CsEuS2 in P6_3/mmc was studied in PBEsol+SOC, where its magnetic moment per formula unit equals 5.96 μB.
Within r²SCAN, Ti3VGa2N2 in P3m1 is found to have a total spin moment per formula unit of 0.00 μB.
Sr2TiNbO5S in P4mm was studied in r²SCAN (remark: the magnetic order is undecided), where its magnetic moment equals 0.00 μB/formula unit.
Within r²SCAN, ZnInAlTiN4 in Pc is found to have a net magnetic moment of 0.00 μB per formula unit.
CuAlCr2Se6 in R3 was studied in HSE (remark: another spin order may be lower), where its total spin moment per formula unit equals 4.64 μB.
Within r2SCAN+rVV10, BaSi3P4S in I2_12_12_1 is found to have a net moment per formula unit of 0.00 μB.
Within r2SCAN+rVV10, sodium metasilicate in Cmc2_1 is found to have a net magnetic moment of 0.00 μB/formula unit.
Fe6GeSi in P4/mmm was studied in r²SCAN, where its magnetic moment equals 14.25 μB per formula unit.
BaZnBe2O4 in P-62c was studied in HSE, where its magnetic moment per formula unit equals 0.00 μB.
defect chalcopyrite zinc gallium selenide in I-4 was studied in HSE, where its magnetic moment equals 0.00 μB/formula unit.
Within HSE, CsNaHfF6 in F-43m is found to have a total magnetization per formula unit of 0.00 μB.
SrWN3 in P1 was studied in r²SCAN, where its total magnetic moment equals 0.00 μB per formula unit.
calcium orthostannate in Pbam was studied in HSEsol, where its total magnetic moment equals 0.00 μB/formula unit.
CuGa3As2Se2 in P-4m2 was studied in HSE, where its magnetic moment per formula unit equals 0.00 μB.
Ti4MoSi2B in Fmmm was studied in r²SCAN, where its total magnetic moment equals 0.54 μB per formula unit.
Li2NiIn2O5 in C2/c was studied in r²SCAN, where its net magnetic moment equals 0.00 μB/formula unit.